Computed values

| crystal | symmetry | theory | result |
|---|---|---|---|
| Ti-Rh compound Ti7Rh9 | Cmm2, no. 35 | r2SCAN | cell volume V (32 atoms) 468.2 Å³; volume per atom 14.63 Å³ |
| MgNb2N4 | C2/m | r2SCAN | unit cell volume (14 atoms) 167.3 Å³ |
| magnesium beryllium niobium sulfide (MgBe2Nb2S6) | Pc, no. 7 | r2SCAN | unit-cell volume (Z = 2) 370.9 Å³; volume per atom 16.86 Å³ |
| HfPtSSe3 | Pm | rev-vdW-DF2 | unit cell volume (Z = 2) 266.6 Å³ |
| tantalum molybdenum sulfide (TaMo3S8) | P-6m2, no. 187 | vdW-DF-cx | volume of the conventional unit cell (12 atoms) 215.2 Å³ |
| Ti-Nb-Mo compound Ti2Nb2Mo5 | Immm, no. 71 | PBEsol | unit cell volume (Z = 2) 284.0 Å³; volume per atom 15.78 Å³ |
| TaRu2Be | Fm-3m | r2SCAN | unit cell volume (Z = 4) 216.5 Å³ |
| potassium silver telluride (KAgTe) | P6_3/mmc, no. 194 | HSEsol | unit cell volume (Z = 2) 186.1 Å³ |